Compound & Space group & Case & Method & Remark & Result \\
\hline
K$_{2}$ThCu$_{2}$S$_{4}$ & No. 12 & 1.5 GPa & PBEsol & - & cell volume per atom 21.6 Å³/atom \\
Sc$_{6}$Sb$_{5}$Se & No. 12 & - & PET-OMAD-S (machine-learned potential) & - & cell volume per atom 23.7 Å³/atom \\
SrTe2 & I4/mcm & - & HSE06 + spin-orbit coupling & - & S (undoped, 600 K) -10 μV/K; S (undoped, 900 K) -19 μV/K \\
CsIrTe$_{2}$ & No. 160 & - & r2SCAN+rVV10 & - & effective mass of holes in the a–b plane 0.87 m₀; hole effective mass along c 4.0 m₀ \\
wurtzite CdSe & - & hole transport & PBEsol on HSE06 bands + spin-orbit coupling & - & 300 K drift mobility 48 cm2/V·s; weighted mobility μ$_{w}$ at 300 K 44 cm2/V·s; diffusion constant at 300 K 1.2 cm²/s; transport relaxation time τ at 300 K 26 fs; acoustic phonon contribution to resistivity (to the nearest 5%) 5; conductivity mass (300 K) 0.94 m₀ \\
K$_{4}$Nb$_{8}$SiO$_{18}$(PO$_{4}$)$_{4}$ & No. 115 & substitutional Ba impurity at the K site, site 1a: 0 0 0 & r2SCAN with HSE06 band edges & further charges may be stable; By its imaginary polar vibration the perfect crystal would distort at 0 K, and these numbers are for the undistorted form & donor level (+1/0) above E$_{v}$ 3.48 eV; donor level (+1/0) below E$_{c}$ 0.00 eV \\
NiScGa$_{2}$S$_{5}$ & No. 160 & - & PBEsol+DMFT at 600 K with a fixed double counting & - & percentage of magnetic-ion-derived states at the poorer edge of the DMFT gap E$_{g}$, reported as 0 if E$_{g}$ is zero or set by a wide band 0.00 % \\
CaBi$_{6}$O$_{4}$(PO$_{4}$)$_{4}$ & No. 2 & - & r²SCAN & - & P a-axis RMS displacement at 298 K 0.072 Å; root-mean-square displacement of phosphorus atoms along b at 298 K 0.076 Å; rms displacement of P along c at 298 K 0.079 Å; O a-axis RMS displacement at 298 K 0.100 Å; root-mean-square displacement of oxygen atoms along b at 298 K 0.103 Å; rms displacement of O along c at 298 K 0.102 Å \\